First-principles data

Formula  Space group  Theory  Energy of the lowest unoccupied d state relative to the CBM (G0W0 on HSE06) [eV]
monoclinic V<sub>2</sub>NaO<sub>4</sub>  C2/c, No. 15  spin-polarised G0W0 from HSE06  0.00
orthorhombic VInO<sub>3</sub>  Pnma, No. 62  spin-polarised G0W0 from HSE06  1.05
monoclinic VZnAs<sub>2</sub>S<sub>6</sub>  C2, No. 5  spin-polarised G0W0 from HSE06  2.74